InAl₂Sb₃ (P-4m2, no. 115) (carriers: holes) was studied in a model fitted to full electron-phonon transport (PBEsol, on bands fitted to HSE06's, with spin-orbit coupling), where its maximum p-type power factor (direction-averaged, from a model fitted to full matrix elements) equals 17 μW/(cm K²).